{"compound": "NiY₆SiGe", "space_group": "P-6, hexagonal", "method": "HSE06", "unit cell volume [Å³]": 225.9, "number of atoms in the cell": 9}
{"compound": "AlTiCe₂O₆", "space_group": "R-3, rhombohedral", "method": "r2SCAN", "unit cell volume (hexagonal axes) [Å³]": 344.7, "number of formula units Z": 3, "volume per atom [Å³]": 11.49}
{"compound": "Ta₉Cr₃S₁₆", "space_group": "P-3m1, trigonal", "method": "r2SCAN", "unit cell volume [Å³]": 486.9, "number of formula units Z": 1}
{"compound": "ordered CsI₀.₇₅Br₀.₂₅", "space_group": "Pm-3m, cubic", "method": "PET-OMat-S (machine-learned potential)", "conventional cell volume (8 atoms) [Å³]": 468.0}
{"compound": "Mn₂MgNa₂P₂F₂", "space_group": "Cmce, orthorhombic", "method": "r2SCAN", "cell volume [Å³]": 534.6, "number of atoms in the cell": 36}
{"compound": "ScHO", "space_group": "R-3m, rhombohedral", "method": "HSE06", "volume of the unit cell (hexagonal axes) [Å³]": 180.5, "number of atoms in the cell": 18, "volume per atom [Å³]": 10.03}
{"compound": "Ta2O5", "space_group": "I4/mmm", "method": "r2SCAN+rVV10", "unit cell volume (Z = 8) [Å³]": 994.6}
{"compound": "BaLaZn2In2", "space_group": "P-3m1", "method": "HSE12", "volume of the conventional unit cell (Z = 1) [Å³]": 173.6, "volume per atom [Å³]": 28.93}
{"compound": "B3 CaO", "method": "HSE06", "unit cell volume (Z = 4) [Å³]": 141.7}
{"compound": "Mn₆CaSr₂O₉", "space_group": "Immm, orthorhombic", "method": "r2SCAN+U", "conventional cell volume (Z = 2) [Å³]": 462.2, "volume per atom [Å³]": 12.84}
{"compound": "HfTiNbN3", "space_group": "Imm2", "method": "PET-MAD-S 1.6 (machine-learned potential)", "cell volume [Å³]": 128.4, "number of formula units Z": 2, "volume per atom [Å³]": 10.70}
{"compound": "pyrochlore Bi2Sn2O7", "space_group": "Fd-3m", "method": "r2SCAN", "cell volume V [Å³]": 1199, "number of atoms in the cell": 88}
{"compound": "Mn3Ga2Si", "space_group": "Cmmm", "method": "PBEsol", "unit cell volume (Z = 2) [Å³]": 146.6}
{"compound": "TiO", "space_group": "P-6m2, hexagonal", "method": "BEEF-vdW", "cell volume [Å³]": 19.78, "number of formula units Z": 1}
{"compound": "TiZrPb₂O₆", "space_group": "I4mm, tetragonal", "method": "LDA", "volume of the conventional unit cell (20 atoms) [Å³]": 259.0}
{"compound": "GaAl3SbAs3", "space_group": "P3m1", "method": "GFN1-xTB (tight binding)", "cell volume V [Å³]": 185.5, "number of formula units Z": 1, "volume per atom [Å³]": 23.19}
{"compound": "Nd2Cu2Cd", "space_group": "P4/mbm", "method": "r2SCAN", "unit cell volume (10 atoms) [Å³]": 228.2, "volume per atom [Å³]": 22.82}
{"compound": "ordered Hf₀.₂₅Zr₀.₇₅N", "space_group": "P4/mmm, tetragonal", "method": "PET-OMAD-S (machine-learned potential)", "cell volume V (8 atoms) [Å³]": 93.38}
{"compound": "IrAsO₄", "space_group": "C2/c, monoclinic", "method": "r2SCAN", "volume of the unit cell (24 atoms) [Å³]": 284.6}
{"compound": "Hg₃Zr", "space_group": "Pm-3m, cubic", "method": "PBEsol", "unit cell volume (Z = 1) [Å³]": 82.96}
{"compound": "ZnPbRb₂F₆", "space_group": "Fm-3m, cubic", "method": "BLYP", "cell volume [Å³]": 754.7, "number of atoms in the cell": 40, "volume per atom [Å³]": 18.87}
{"compound": "GeO2", "space_group": "I41/amd", "method": "LDA", "unit-cell volume (12 atoms) [Å³]": 126.5}
{"compound": "LiAsF6", "space_group": "R-3", "method": "PBEsol", "remark": "doubtful", "volume of the conventional unit cell (hexagonal axes) [Å³]": 286.9, "number of atoms in the cell": 24}
{"compound": "geikielite (TiMgO₃)", "method": "PBEsol", "conventional cell volume (hexagonal axes, 30 atoms) [Å³]": 306.0}